{"compound": "LiAgIn2Te4", "space_group": "I-42m", "method": "r²SCAN+rVV10", "density of states effective mass for electrons [m0]": 0.14, "effective density of states in the conduction band at 300 K [cm⁻³]": 1.3e+18, "E_CB2 − E_CB1 [eV]": 1.39, "valence-band hole effective mass [m0]": 0.55, "density-of-states mass md* for holes [m0]": 1.4, "NV (300 K) [cm⁻³]": 4e+19}